DFT results

| Crystal | Symmetry | Case | Theory | Remark | Result |
|---|---|---|---|---|---|
| trigonal CuScS2 (11-20)/cubic InP (110) | - | - | r²SCAN+rVV10 | - | work of separation 0.65 J/m²; shortest distance across 2.22 Å; interface dipole 0.18 eV |
| VNiIr2 intermetallic | No. 166 | - | r²SCAN | - | plasma frequency 3.41 eV; rms Fermi velocity 3.18 ×10⁵ m/s; resistivity times mean free path 15.4 ×10⁻¹⁶ Ω m²; lowest plasma frequency 3.31 eV; highest plasma frequency 3.61 eV; resistivity times mean free path along best axis 13.3 ×10⁻¹⁶ Ω m² |
| Y4Zr3O12 | P1 | at 300 K | r²SCAN | - | lattice thermal conductivity 3.2 W/(m K); isotopically pure lattice thermal conductivity 3.2 W/(m K); lattice thermal conductivity in 100 nm grains 2.4 W/(m K); lattice thermal diffusivity 1.3 mm²/s; isochoric heat capacity 2.48 MJ/(m³ K); heat capacity weighted anharmonic linewidth percent of frequency 3.1 |
| Cu2SO4(111) surface | No. 70 | terminated by Cu over O, from the bulk band edges | HSE | - | surface electron affinity 3.03 eV |
| CuAsS | R-3m | - | r²SCAN+rVV10 | - | bulk modulus 46 GPa |
| cobalt aluminum boride Co3Al2B2 | No. 65 | - | Meep, on r²SCAN | - | wire-grid extinction ratio at 248 nm 45.9 dB; wire-grid transmittance at 248 nm 41 % |
| Mg in contact with AlGaN2 (10-10) | - | - | r²SCAN with HSE06 band edges | this method failed its lab check | electron barrier 2.37 eV; hole barrier 1.81 eV |
| YIr2Al2 | I4/mmm | - | r²SCAN | - | unscreened plasma energy of free electrons 5.46 eV; least unscreened plasma energy over polarisations 5.00 eV; lowest plasmon 16.51 eV; plasmonic quality −ε1/ε2 at 633 nm 0.20; sunlight absorbed by an opaque piece 37 %; daylight through a 10 nm film 23 % |
| Al3CuP2Se2 | No. 115 | substitutional N impurity at the Se site (N_Se), in the growth regime where the defect forms most readily | r²SCAN with HSE06 band edges | further charges may be stable | formation energy with Fermi level at valence band top (charge 0) 2.58 eV; formation energy with Fermi level at valence band top (charge -1) 3.28 eV |
| La2RhIn intermetallic | No. 63 | - | r²SCAN | - | resistivity times mean free path along worst axis 47.7 ×10⁻¹⁶ Ω m² |
| Ga4CdAs4Se | No. 160 | substitutional In impurity at the Cd site (In_Cd), in the growth regime where the defect forms most readily | r²SCAN with HSE06 band edges | - | formation energy with Fermi level at valence band top (charge +1) -0.63 eV; formation energy with Fermi level at valence band top (charge 0) 0.48 eV |
| TlAsF4 | No. 5 | - | r²SCAN | - | electron mass (along b) 1.0 m_e; electron mass (along c) 1.4 m_e; electron mass (normal to the bc plane) 2.1 m_e |
| TlInS2-III | P63/mmc | - | r²SCAN | - | energy above hull 0.0 meV/atom; cohesive energy 3.30 eV/atom; density 6.59 g/cm³; formation energy with spin-orbit coupling -0.665 eV/atom |
| sodium plutonium bromide NaPu4Br10 | No. 87 | - | r²SCAN+U | - | nearest neighbours (Pu–Br) 3.12 Å; nearest neighbours (Na–Br) 3.18 Å |
| KPbRhO4 | Imma | - | r²SCAN | - | field gradient Vzz (K) 3.04 ×10²¹ V/m²; field gradient's asymmetry (K) 0.76; quadrupole coupling size (K) 4.43 MHz; highest NQR line (K) 2.42 MHz; field gradient Vzz (Pb) -32.3 ×10²¹ V/m²; field gradient's asymmetry (Pb) 0.29 |
| HfTcFeSb | F-43m | - | r²SCAN | - | electrons per atom (filled shells, Sb 5s) 1.4; band centre from the valence band top (filled shells, Sb 5s) -11.33 eV; electrons per atom (filled shells, Sb 5p) 3.3; band centre from the valence band top (filled shells, Sb 5p) -5.19 eV |
| Zn3TeSe2 | No. 9 | Te-on-Zn antisite defect (Te_Zn), site 4a: 0.03 0.41 0.02 | HSE | - | transition level above valence band (+2/+1) 0.35 eV; transition level below conduction band (+2/+1) 1.92 eV; transition level above valence band (+1/0) 0.93 eV; transition level below conduction band (+1/0) 1.34 eV; transition level above valence band (0/-1) 1.65 eV; transition level below conduction band (0/-1) 0.62 eV |
| cobalt palladium telluride Co2Pd2Te | No. 43 | double counting: fixed, bands: pbesol, kelvin: 600 | PBEsol+DMFT at 600 K with a fixed double counting | - | magnetic ions' share of the states at the poorer edge of the gap by DMFT, taken as 0 if there is no gap or a wide band sets it 0.00 % |
| zinc telluride ZnTe | No. 186 | substitutional Ho impurity at the Zn site (Ho_Zn), on the 2b lattice site, (x, y, z) = (1/3, 2/3, 0.38) | HSE | 4f levels left out | transition level above valence band (+1/-1) 2.08 eV; transition level below conduction band (+1/-1) 0.24 eV |
| PbSiGe2 | No. 12 | - | LDA | - | elastic Debye temperature 283.9 K |
| tantalum niobium molybdenum boride Ta2NbMoB4 | No. 38 | - | r²SCAN | - | elastic constant (C11) 581 GPa; elastic constant (C12) 185 GPa; elastic constant (C13) 147 GPa; elastic constant (C22) 523 GPa; elastic constant (C23) 172 GPa; elastic constant (C33) 580 GPa |
| monoclinic AlNbO4 (001)/hexagonal CdS (10-10) | - | - | r²SCAN+rVV10 | - | work of separation 0.434 J/m²; shortest distance across 2.37 Å; interface dipole -0.717 eV |
| C8H16BaN4O9S2 | No. 2 | - | r²SCAN+rVV10 | - | volume 9.8 Å³/atom |
| MgMoRh2 intermetallic | No. 123 | - | r²SCAN | - | states at the Fermi level per eV per atom of its element (Mo 4d) 1.01; states at the Fermi level per eV per atom of its element (Rh 4d) 0.51 |